Simulation summary

V2PdPt9 in P4/mmm was studied in DFT-r2SCAN, where its log moment slope with log volume equals 1.95 and its hydrostatic bulk modulus equals 251 GPa.
Within DFT-r2SCAN, ScNi3Si2 in #191 is found to have a log moment slope with log volume of 2.71 and a hydrostatic bulk modulus of 174 GPa.